{"compound": "NiAgSe3", "space_group": "C2/m", "system": "(010) facet, 11.6 Å thin film", "method": "PBEsol+DMFT", "largest long-lived d-shell local moment in the paramagnetic state [μB]": 0.393, "highest instantaneous on-site magnetic moment of the d electrons [μB]": 1.085, "quasiparticle mass enhancement": 1.392}
{"compound": "TiCoIrAl", "space_group": "P4222", "method": "PBEsol+DMFT", "largest long-lived d-shell local moment in the paramagnetic state [μB]": 0.630, "highest instantaneous on-site magnetic moment of the d electrons [μB]": 1.565, "quasiparticle mass enhancement": 1.952}
{"compound": "VMn2Al5", "space_group": "I4/mmm", "method": "PBEsol+DMFT", "largest long-lived d-shell local moment in the paramagnetic state [μB]": 2.134, "highest instantaneous on-site magnetic moment of the d electrons [μB]": 2.670}
{"compound": "Mn2Co2Ni3", "space_group": "Cmmm", "method": "PBEsol+DMFT", "remark": "not the ground state", "largest long-lived d-shell local moment in the paramagnetic state [μB]": 3.373, "highest instantaneous on-site magnetic moment of the d electrons [μB]": 3.569}
{"compound": "Co7Ag", "space_group": "Fm-3m", "system": "at the lattice parameters of Rh7Ag", "method": "PBEsol+DMFT", "largest long-lived d-shell local moment in the paramagnetic state [μB]": 1.895, "highest instantaneous on-site magnetic moment of the d electrons [μB]": 1.994}
{"compound": "YRu3Ni2", "space_group": "P6/mmm", "method": "PBEsol+DMFT", "largest long-lived d-shell local moment in the paramagnetic state [μB]": 0.184, "highest instantaneous on-site magnetic moment of the d electrons [μB]": 1.565, "quasiparticle mass enhancement": 1.331}
{"compound": "Mg2Fe2Ge2N", "space_group": "C2/m", "system": "+1.5% (010) biaxial strain, out-of-plane dimension fixed", "method": "PBEsol+DMFT", "largest long-lived d-shell local moment in the paramagnetic state [μB]": 0.353, "highest instantaneous on-site magnetic moment of the d electrons [μB]": 1.821, "quasiparticle mass enhancement": 1.417}
{"compound": "VW2CN2", "space_group": "Amm2", "method": "PBEsol+DMFT", "largest long-lived d-shell local moment in the paramagnetic state [μB]": 0.100, "highest instantaneous on-site magnetic moment of the d electrons [μB]": 1.713, "quasiparticle mass enhancement": 1.070}
{"compound": "L21 NbCo2Al", "system": "Ag_Nb center, 1/8 substitution", "method": "PBEsol+DMFT", "largest long-lived d-shell local moment in the paramagnetic state [μB]": 0.563, "highest instantaneous on-site magnetic moment of the d electrons [μB]": 1.706}
{"compound": "VTiMoS6", "space_group": "P3m1", "system": "at the lattice parameters of WTiMoS6", "method": "PBEsol+DMFT", "largest long-lived d-shell local moment in the paramagnetic state [μB]": 0.511, "highest instantaneous on-site magnetic moment of the d electrons [μB]": 1.822, "quasiparticle mass enhancement": 1.483}
{"compound": "Nb4C5", "space_group": "I4/m", "method": "PBEsol+DMFT", "largest long-lived d-shell local moment in the paramagnetic state [μB]": 0.071, "highest instantaneous on-site magnetic moment of the d electrons [μB]": 1.634, "quasiparticle mass enhancement": 1.027}
{"compound": "Ru2B3", "space_group": "P63/mmc", "method": "PBEsol+DMFT", "largest long-lived d-shell local moment in the paramagnetic state [μB]": 0.047, "highest instantaneous on-site magnetic moment of the d electrons [μB]": 1.512, "quasiparticle mass enhancement": 1.118}
{"compound": "Hf2TiVTe8", "space_group": "C2/m", "method": "PBEsol+DMFT", "largest long-lived d-shell local moment in the paramagnetic state [μB]": 1.814, "highest instantaneous on-site magnetic moment of the d electrons [μB]": 2.422, "quasiparticle mass enhancement": 2.621}
{"compound": "LiZrRhPb", "space_group": "F-43m", "system": "neutral Zr vacancy, 32-atom cell", "method": "PBEsol+DMFT", "largest long-lived d-shell local moment in the paramagnetic state [μB]": 0.044, "highest instantaneous on-site magnetic moment of the d electrons [μB]": 1.192}
{"compound": "Pd3InSn2", "space_group": "P4mm", "method": "PBEsol+DMFT", "largest long-lived d-shell local moment in the paramagnetic state [μB]": 0.000, "highest instantaneous on-site magnetic moment of the d electrons [μB]": 0.691, "quasiparticle mass enhancement": 1.004}
{"compound": "CaRhAl4Si2", "space_group": "P4/mmm", "method": "PBEsol+DMFT", "largest long-lived d-shell local moment in the paramagnetic state [μB]": 0.043, "highest instantaneous on-site magnetic moment of the d electrons [μB]": 1.064, "quasiparticle mass enhancement": 1.005}
{"compound": "Ta2Co3Au2", "space_group": "R-3m", "system": "(0001) surface, 13.3 Å film", "method": "PBEsol+DMFT", "largest long-lived d-shell local moment in the paramagnetic state [μB]": 0.560, "highest instantaneous on-site magnetic moment of the d electrons [μB]": 1.517, "quasiparticle mass enhancement": 1.434}
{"compound": "FeCoNi2", "space_group": "P4/mmm", "method": "PBEsol+DMFT", "largest long-lived d-shell local moment in the paramagnetic state [μB]": 2.375, "highest instantaneous on-site magnetic moment of the d electrons [μB]": 2.660}
{"compound": "Mo2RhCu", "space_group": "Pmmm", "method": "PBEsol+DMFT", "largest long-lived d-shell local moment in the paramagnetic state [μB]": 0.124, "highest instantaneous on-site magnetic moment of the d electrons [μB]": 1.771, "quasiparticle mass enhancement": 1.118}
{"compound": "Cd2InVAs4", "space_group": "I-4", "system": "+1.5% (001) biaxial strain, out-of-plane dimension fixed", "method": "PBEsol+DMFT", "largest long-lived d-shell local moment in the paramagnetic state [μB]": 0.095, "highest instantaneous on-site magnetic moment of the d electrons [μB]": 1.822, "quasiparticle mass enhancement": 1.113}
{"compound": "BaMn2Bi2", "space_group": "P-3m1", "method": "PBEsol+DMFT", "remark": "not the ground state", "largest long-lived d-shell local moment in the paramagnetic state [μB]": 4.067, "highest instantaneous on-site magnetic moment of the d electrons [μB]": 4.129}
{"compound": "L12 Fe3Ga", "space_group": "Pm-3m", "method": "PBEsol+DMFT", "largest long-lived d-shell local moment in the paramagnetic state [μB]": 1.652, "highest instantaneous on-site magnetic moment of the d electrons [μB]": 2.257}
{"compound": "Co7Cu", "space_group": "Fm-3m", "system": "on the lattice of Pd7Cu", "method": "PBEsol+DMFT", "largest long-lived d-shell local moment in the paramagnetic state [μB]": 1.908, "highest instantaneous on-site magnetic moment of the d electrons [μB]": 1.999}
{"compound": "Pt5Ni", "space_group": "P-62m", "method": "PBEsol+DMFT", "largest long-lived d-shell local moment in the paramagnetic state [μB]": 0.475, "highest instantaneous on-site magnetic moment of the d electrons [μB]": 1.062, "quasiparticle mass enhancement": 1.282}
{"compound": "hexagonal Ni3Sn", "method": "PBEsol+DMFT", "largest long-lived d-shell local moment in the paramagnetic state [μB]": 0.088, "highest instantaneous on-site magnetic moment of the d electrons [μB]": 0.984, "quasiparticle mass enhancement": 1.502}
{"compound": "ZrNiSn", "space_group": "Cmcm", "method": "PBEsol+DMFT", "largest long-lived d-shell local moment in the paramagnetic state [μB]": 0.056, "highest instantaneous on-site magnetic moment of the d electrons [μB]": 1.040, "quasiparticle mass enhancement": 1.085}
{"compound": "AlMnSb2O8", "space_group": "Cmmm", "method": "PBEsol+DMFT", "largest long-lived d-shell local moment in the paramagnetic state [μB]": 3.909, "highest instantaneous on-site magnetic moment of the d electrons [μB]": 3.984}
{"compound": "HfZrVN2", "space_group": "Cm", "system": "on the lattice of HfZrTiN2", "method": "PBEsol+DMFT", "largest long-lived d-shell local moment in the paramagnetic state [μB]": 0.296, "highest instantaneous on-site magnetic moment of the d electrons [μB]": 1.836, "quasiparticle mass enhancement": 1.248}
{"compound": "Sc2MnAg", "space_group": "P4/mmm", "method": "PBEsol+DMFT", "largest long-lived d-shell local moment in the paramagnetic state [μB]": 1.244, "highest instantaneous on-site magnetic moment of the d electrons [μB]": 2.265, "quasiparticle mass enhancement": 1.871}
{"compound": "LaNi4Co", "space_group": "Cmmm", "method": "PBEsol+DMFT", "largest long-lived d-shell local moment in the paramagnetic state [μB]": 0.991, "highest instantaneous on-site magnetic moment of the d electrons [μB]": 1.637, "quasiparticle mass enhancement": 2.222}
{"compound": "MgNbOsGa", "space_group": "F-43m", "method": "PBEsol+DMFT", "largest long-lived d-shell local moment in the paramagnetic state [μB]": 0.000, "highest instantaneous on-site magnetic moment of the d electrons [μB]": 1.694}
{"compound": "Hf2TiAu9", "space_group": "P-3m1", "method": "PBEsol+DMFT", "largest long-lived d-shell local moment in the paramagnetic state [μB]": 1.380, "highest instantaneous on-site magnetic moment of the d electrons [μB]": 1.997, "quasiparticle mass enhancement": 1.566}